DFT results

Within r2SCAN, Bi15ScNb16O64 (P1) is found to have a net spin moment of 0.00 μ_B/atom. Within vdW-DF2, Sc3VO4Br4 (#42) (pressure: 6 GPa) is found to have a net spin moment of 0.17 μ_B/atom. Na9Tl3NiCo7W6O32 (#1) was studied in r2SCAN+U, where its net spin moment equals 0.00 μ_B/atom. Within r2SCAN+rVV10, Bi2AlO5 (Cc) is found to have a net spin moment of 0.00 μ_B/atom. Within r2SCAN, V5Ge4 (Pnma) is found to have a net spin moment of 0.00 μ_B/atom. SrAu3Ga4 (#123) was studied in r2SCAN, where its net spin moment equals 0.00 μ_B/atom. FeNiZn2 (P4/mmm) was studied in PBEsol, where its net spin moment equals 0.55 μ_B/atom. Ca3PtBi2 (#62) was studied in r2SCAN, where its net spin moment equals 0.00 μ_B/atom. terbium arsenate (#141) was studied in r2SCAN (remark: 4f moments left out), where its net spin moment equals 0.00 μ_B/atom. Within r2SCAN, InSi (#66) is found to have a net spin moment of 0.00 μ_B/atom. WRu2 (Cmcm) was studied in r2SCAN, where its net spin moment equals 0.00 μ_B/atom. Within r2SCAN, Sc4GaSnO (#63) is found to have a net spin moment of 0.14 μ_B/atom. The (0001) surface of CoNi2 (#164) (thickness t = 12.0 Å) was studied in PBEsol, where its net spin moment equals 1.03 μ_B/atom. CsCd2AlTe4 (P3121) was studied in r2SCAN, where its net spin moment equals 0.00 μ_B/atom. Within r2SCAN, BaCu9Ga4 (#140) is found to have a net spin moment of 0.00 μ_B/atom. YScZr2Sb2 (#107) was studied in r2SCAN, where its net spin moment equals 0.11 μ_B/atom.